With r2SCAN, we obtain for B2 ScRh in Pm-3m a total magnetic moment per formula unit of 0.00 μB.